Simulation summary

r²SCAN gives hexagonal strontium oxide (SrO) in P63/mmc a volume of the conventional unit cell (Z = 4) of 136.6 Å³. SevenNet-0+D3(BJ) (machine-learned potential) gives hexagonal AlI3O9 in P63 a volume of the conventional unit cell of 364.6 Å³ and a number of formula units Z of 2. HSE06 gives tetragonal K2IClF2 in I4mm a cell volume (12 atoms) of 313.7 Å³. r2SCAN+D4 predicts that Hg3ZnSeTe3 in Pmm2 has a unit-cell volume (8 atoms) of 254.1 Å³. PET-OMat-S (machine-learned potential) gives TaMo2N3 in R32 a volume of the unit cell (hexagonal axes) of 187.7 Å³, a number of formula units Z of 3 and a volume per atom of 10.43 Å³. rev-vdW-DF2 predicts that rhombohedral HfSSe in R3m has a volume of the conventional unit cell (hexagonal axes, Z = 12) of 849.6 Å³ and a volume per atom of 23.60 Å³. r²SCAN predicts that orthorhombic intermetallic ScZr in Cmcm has a unit cell volume of 190.6 Å³, a number of formula units Z of 4 and a volume per atom of 23.82 Å³. LDA gives monoclinic Pb4Hg2Se3Te3 in Cm a volume of the unit cell of 666.7 Å³ and a number of formula units Z of 2. r²SCAN gives HoIr in Pm-3m a cell volume V (Z = 1) of 38.96 Å³. r2SCAN+rVV10 gives NiCl3 in R-3 a volume of the unit cell (hexagonal axes, 24 atoms) of 490.9 Å³ and a volume per atom of 20.45 Å³. r²SCAN predicts that monoclinic AgNOF4 in P21/c has a unit cell volume (28 atoms) of 398.7 Å³. PET-MAD-S 1.6 (machine-learned potential) predicts that LaGa6Al in P4/mmm has a volume of the conventional unit cell of 158.2 Å³, a number of formula units Z of 1 and a volume per atom of 19.78 Å³. PBEsol predicts that orthorhombic intermetallic NbIr2Co in Amm2 has a volume of the conventional unit cell of 220.3 Å³ and a number of formula units Z of 4. r²SCAN predicts that MgZn2O3 in Immm has a unit cell volume (12 atoms) of 115.3 Å³. MACE-MPA-0 (machine-learned potential) predicts that trigonal cadmium mercury selenide (Cd5HgSe6) in P-3m1 has a volume of the unit cell of 286.4 Å³, a number of formula units Z of 1 and a volume per atom of 23.86 Å³. r²SCAN predicts that monoclinic SiTeS in C2/m has a unit cell volume (Z = 4) of 399.8 Å³. r²SCAN gives orthorhombic intermetallic Th2Pd2Sn in Cmmm a cell volume of 242.2 Å³ and a number of atoms in the cell of 10. r²SCAN predicts that CaAgIn3 in P21/m has a conventional cell volume of 248.8 Å³, a number of formula units Z of 2 and a volume per atom of 24.88 Å³. r²SCAN predicts that PoAlGaS4 in I-4 has a volume of the conventional unit cell of 347.6 Å³ and a number of formula units Z of 2. HSE06 predicts that cubic hafnium disulfide (HfS2) in Fd-3m has a unit-cell volume of 1118 Å³ and a number of formula units Z of 16. r²SCAN gives orthorhombic intermetallic Hf6Co5Cu in Immm a cell volume V of 385.7 Å³, a number of atoms in the cell of 24 and a volume per atom of 16.07 Å³. PBEsol predicts that Hg4SSeTe2 in R3m has a conventional cell volume (hexagonal axes) of 740.2 Å³ and a number of formula units Z of 3. PBE predicts that cubic tungsten phosphide (WP) in F-43m has a volume of the conventional unit cell (8 atoms) of 159.1 Å³. Stillinger-Weber (force field) gives orthorhombic mercury zinc sulfide (HgZnS2) in Pna21 a cell volume V of 357.0 Å³ and a number of formula units Z of 4. PBEsol gives orthorhombic lithium antimonide (Li3Sb) in Immm a cell volume V of 136.8 Å³, a number of formula units Z of 2 and a volume per atom of 17.10 Å³. r²SCAN gives hexagonal Ti3Re3Ge2Si in P-62m a unit cell volume of 131.8 Å³ and a number of atoms in the cell of 9. MACE-MPA-0 (machine-learned potential) gives cubic intermetallic TiMnRhPb in F-43m a unit cell volume (16 atoms) of 264.8 Å³. r²SCAN predicts that cubic intermetallic U3Ni3Sn4 in I-43d has a unit cell volume (40 atoms) of 841.2 Å³. r2SCAN+rVV10 gives triclinic C14H16N2O8Zn in P-1 a cell volume V (41 atoms) of 350.6 Å³ and a volume per atom of 8.550 Å³. LDA predicts that monoclinic Ti2P2As3I3 in Cm has a unit cell volume (Z = 2) of 478.6 Å³. PET-MAD-S 1.6 (machine-learned potential) predicts that Ba6Mg6As5PH6 in P31m has a unit-cell volume (24 atoms) of 538.1 Å³ and a volume per atom of 22.42 Å³. r2SCAN+rVV10 gives monoclinic BaAsH in P21/m a unit cell volume (Z = 2) of 155.5 Å³ and a volume per atom of 25.92 Å³.